Crystal & Space group & Theory & Result & experiment \\
\hline
AsBa6Pt2 & C2/m & r2SCAN+rVV10 & magnetisation 0.011 T; spin polarisation at Fermi level 7 % & - \\
AgCrF4 & P21/c & r2SCAN+U & magnetisation 0.45 T & - \\
BaPuO3 & Pnma & r2SCAN & magnetisation 0.55 T & - \\
VS2 (vanadium disulfide) & R-3m & r2SCAN+rVV10 & magnetisation 0.22 T; spin polarisation at Fermi level 51 % & - \\
SrNi2In & R3m & r2SCAN & magnetisation 0.090 T; spin polarisation at Fermi level -18 % & - \\
Pd2Pt & I4/mmm & r2SCAN & magnetisation 0.33 T; spin polarisation at Fermi level -59 % & - \\
Ba3Au & P4/mmm & r2SCAN & magnetisation 0.010 T; spin polarisation at Fermi level 4 % & - \\
Bi2TaTi4 & I4/mcm & r2SCAN & magnetisation 0.044 T; spin polarisation at Fermi level -11 % & - \\
FeO6Sr2Ti & P4/mmm & r2SCAN+U & magnetisation 0.40 T & - \\
Cu3ZnMn4O12 & Im-3 & r2SCAN+U & magnetisation 0.57 T & - \\
BiF6Sr & R-3m & r2SCAN+rVV10 & magnetisation 0.086 T; spin polarisation at Fermi level 36 % & - \\
BaGaZn & P-6m2 & r2SCAN & magnetisation 0.030 T; spin polarisation at Fermi level -43 % & - \\
Fe4LaO12Sr3 & Im-3m & r2SCAN+U & magnetisation 0.85 T; spin polarisation at Fermi level 100 % & - \\
Fe3TiV2 & P4/mmm & r2SCAN & magnetisation 0.31 T; spin polarisation at Fermi level 15 % & - \\
Am2Be2GeO7 & P-421m & r2SCAN & magnetisation 1.00 T & - \\
F2NpO4P & Pmmn & r2SCAN+rVV10 & magnetisation 0.17 T & - \\
CuFe5Ti6 & Immm & r2SCAN & magnetisation 0.11 T; spin polarisation at Fermi level -24 % & - \\
F8LiNaYb2 & Cmcm & r2SCAN & magnetisation 0.16 T & - \\
CoNi3Pt12 & P4/mmm & r2SCAN & magnetisation 0.41 T & - \\
CrNi12Si3 & P4/mmm & r2SCAN & magnetisation 0.13 T; spin polarisation at Fermi level 39 % & - \\
Heusler MnNi2Sn & Fm-3m & r2SCAN & magnetisation 0.95 T; spin polarisation at Fermi level -22 % & saturation magnetisation 0.754 T (full Heusler, approximate value) \\
LaNi2O4 & C2/c & r2SCAN+U & magnetisation 0.42 T & - \\
Bi3GeRh4Sr2 & P-4m2 & r2SCAN & magnetisation 0.024 T; spin polarisation at Fermi level 11 % & - \\
Mn4RuTi5 & P4/mmm & r2SCAN & magnetisation 0.29 T; spin polarisation at Fermi level -70 % & - \\